Calculated properties

Y2TeSe2 (Immm); HSE06; calculated direct band gap: 2.55 eV; calculated band-gap energy (incl. SOC): 1.96 eV; calculated min. direct gap (incl. SOC): 2.48 eV